## WOF₃ in P2₁2₁2₁, calculated at 600 K
r2SCAN+U results
cubic anharmonicity of the forces at classical thermal amplitudes as a percentage of the harmonic term: 25
Γ_4ph as a percentage of Γ_total for heat-carrying phonons: 22
percentage contribution of tunneling to thermal conductivity: 28

## double perovskite Ca₂FeOsO₆, calculated at 600 K
r2SCAN+U results
cubic anharmonicity of the forces at classical thermal amplitudes as a percentage of the harmonic term: 23
Γ_4ph as a percentage of Γ_total for heat-carrying phonons: 12
percentage contribution of tunneling to thermal conductivity: 26

## BaAu₂(SO₄)₄ in C2/m, calculated at 600 K
r2SCAN meta-GGA results
cubic anharmonicity of the forces at classical thermal amplitudes as a percentage of the harmonic term: 18

## RbY(SeO3)2 in Pnma, at 300 K
r2SCAN meta-GGA results
cubic anharmonicity of the forces at classical thermal amplitudes as a percentage of the harmonic term: 17
Γ_4ph as a percentage of Γ_total for heat-carrying phonons: 28
percentage contribution of tunneling to thermal conductivity: 30

## MgPtTeO₆ in P4₂nm, calculated at 300 K
r2SCAN meta-GGA results
cubic anharmonicity of the forces at classical thermal amplitudes as a percentage of the harmonic term: 13
Γ_4ph as a percentage of Γ_total for heat-carrying phonons: 6
percentage contribution of tunneling to thermal conductivity: 1

## disodium hydrogen phosphite (Na₂HPO₃) in P2₁/c, calculated at 300 K
r2SCAN meta-GGA results
cubic anharmonicity of the forces at classical thermal amplitudes as a percentage of the harmonic term: 16

## Ca₃Al₂N₄ in Pnna, calculated at 300 K
r2SCAN meta-GGA results
cubic anharmonicity of the forces at classical thermal amplitudes as a percentage of the harmonic term: 14
Γ_4ph as a percentage of Γ_total for heat-carrying phonons: 6
percentage contribution of tunneling to thermal conductivity: 18

## ZnSiP in Cm, calculated at 300 K
r2SCAN+rVV10 results
cubic anharmonicity of the forces at classical thermal amplitudes as a percentage of the harmonic term: 17
Γ_4ph as a percentage of Γ_total for heat-carrying phonons: 24
percentage contribution of tunneling to thermal conductivity: 1

## YScOSe₂ in P4/nmm, calculated at 600 K
r2SCAN meta-GGA results
cubic anharmonicity of the forces at classical thermal amplitudes as a percentage of the harmonic term: 24
Γ_4ph as a percentage of Γ_total for heat-carrying phonons: 19
percentage contribution of tunneling to thermal conductivity: 7

## C15 NbCr2 in Fd-3m, at 300 K
r2SCAN meta-GGA results
cubic anharmonicity of the forces at classical thermal amplitudes as a percentage of the harmonic term: 9
Γ_4ph as a percentage of Γ_total for heat-carrying phonons: 4
percentage contribution of tunneling to thermal conductivity: 1

## HfNBr in Pmmn, at 300 K
r2SCAN+rVV10 results
cubic anharmonicity of the forces at classical thermal amplitudes as a percentage of the harmonic term: 13
Γ_4ph as a percentage of Γ_total for heat-carrying phonons: 17
percentage contribution of tunneling to thermal conductivity: 1

## cesium uranyl bromide (Cs₂UO₂Br₄) in P2₁/c, calculated at 300 K
r2SCAN+rVV10 results
cubic anharmonicity of the forces at classical thermal amplitudes as a percentage of the harmonic term: 20

## Y2O2(CN2) in P63/mmc, at 300 K
r2SCAN meta-GGA results
cubic anharmonicity of the forces at classical thermal amplitudes as a percentage of the harmonic term: 15
Γ_4ph as a percentage of Γ_total for heat-carrying phonons: 15
percentage contribution of tunneling to thermal conductivity: 4

## Cu2Al2Se3S in C2, at 600 K
r2SCAN meta-GGA results
cubic anharmonicity of the forces at classical thermal amplitudes as a percentage of the harmonic term: 29
Γ_4ph as a percentage of Γ_total for heat-carrying phonons: 23
percentage contribution of tunneling to thermal conductivity: 6

## CoRu7 in P-6m2, at 600 K
r2SCAN meta-GGA results
cubic anharmonicity of the forces at classical thermal amplitudes as a percentage of the harmonic term: 18
Γ_4ph as a percentage of Γ_total for heat-carrying phonons: 26
percentage contribution of tunneling to thermal conductivity: 3

## AgNiIrF6 in P-31c, at 300 K
r2SCAN+U results
cubic anharmonicity of the forces at classical thermal amplitudes as a percentage of the harmonic term: 20
Γ_4ph as a percentage of Γ_total for heat-carrying phonons: 14
percentage contribution of tunneling to thermal conductivity: 13

## Mg₂CdO₃ in P-3m1, calculated at 600 K
r2SCAN meta-GGA results
cubic anharmonicity of the forces at classical thermal amplitudes as a percentage of the harmonic term: 22
Γ_4ph as a percentage of Γ_total for heat-carrying phonons: 14
percentage contribution of tunneling to thermal conductivity: 12

## Ca₆S₅ in C2/m, calculated at 300 K
r2SCAN+rVV10 results
cubic anharmonicity of the forces at classical thermal amplitudes as a percentage of the harmonic term: 18
Γ_4ph as a percentage of Γ_total for heat-carrying phonons: 10

## Ba3Sc2H2O5 in I4/mmm, at 600 K
r2SCAN meta-GGA results
cubic anharmonicity of the forces at classical thermal amplitudes as a percentage of the harmonic term: 20
Γ_4ph as a percentage of Γ_total for heat-carrying phonons: 17
percentage contribution of tunneling to thermal conductivity: 15

## X1-erbium monosilicate, calculated at 300 K
r2SCAN meta-GGA results
cubic anharmonicity of the forces at classical thermal amplitudes as a percentage of the harmonic term: 13
Γ_4ph as a percentage of Γ_total for heat-carrying phonons: 12
percentage contribution of tunneling to thermal conductivity: 16

## Dy2SnS5 in Pbam, at 300 K
r2SCAN meta-GGA results
cubic anharmonicity of the forces at classical thermal amplitudes as a percentage of the harmonic term: 17
Γ_4ph as a percentage of Γ_total for heat-carrying phonons: 5
percentage contribution of tunneling to thermal conductivity: 6

## BaMgB₂O₅ in P2₁/c, calculated at 600 K
r2SCAN meta-GGA results
cubic anharmonicity of the forces at classical thermal amplitudes as a percentage of the harmonic term: 19
Γ_4ph as a percentage of Γ_total for heat-carrying phonons: 27
percentage contribution of tunneling to thermal conductivity: 50

## BaMg₂Al₂N₄ in Cm, calculated at 600 K
r2SCAN meta-GGA results
cubic anharmonicity of the forces at classical thermal amplitudes as a percentage of the harmonic term: 19
Γ_4ph as a percentage of Γ_total for heat-carrying phonons: 9
percentage contribution of tunneling to thermal conductivity: 8

## Ti3TaN4 in Pm-3m, at 600 K
r2SCAN meta-GGA results
cubic anharmonicity of the forces at classical thermal amplitudes as a percentage of the harmonic term: 19
Γ_4ph as a percentage of Γ_total for heat-carrying phonons: 33
percentage contribution of tunneling to thermal conductivity: 4